r²SCAN+rVV10 predicts that CsNiP (P-1) has a net magnetic moment per formula unit of 0.25 μB.

vdW-DF-cx predicts that CeTl$_{2}$P$_{2}$S$_{7}$ (P2$_{1}$/c) has a net magnetic moment per formula unit of 1.00 μB.

r²SCAN+rVV10 gives the calcium cobalt ruthenium oxide Ca$_{2}$CoRuO$_{6}$ (R-3) a magnetic moment of 3.0 μB/formula unit.

DFT (r2SCAN) predicts that MgB$_{2}$H$_{6}$ (R-3) has a net magnetic moment per formula unit of 0.00 μB.

DFT (r2SCAN) predicts that the cadmium iron selenide Cd$_{3}$FeSe$_{4}$ (Pmm2) has a net magnetic moment of 0.00 μB/formula unit.

DFT (r2SCAN) gives the palladium telluride Pd$_{2}$Te (Fm-3m) a net moment of 0.00 μB per formula unit.

r²SCAN+rVV10 gives K2Ag(HF2)I2 (C2221) a total magnetic moment per formula unit of 0.00 μB.

DFT (PBEsol) predicts that the lithium gallium germanide Li$_{2}$GaGe (P-3m1) has a magnetic moment per formula unit of 0.00 μB.